harmonic phonons (r²SCAN, with PBEsol+U's Born charges) run on Li4CoTeO6 in C2, monoclinic finished: zero-point energy by r2SCAN = 68.1 meV per atom, top of the phonon spectrum by r2SCAN = 715 cm⁻¹, lowest phonon among the waves that double the cell (negative if imaginary) by r2SCAN = 61 cm⁻¹, ratio of the lowest phonon gap's upper edge to its lower (1 if there is no gap) by r2SCAN = 1, harmonic heat capacity per volume at 298 K by r2SCAN = 3.402 MJ/(m³·K)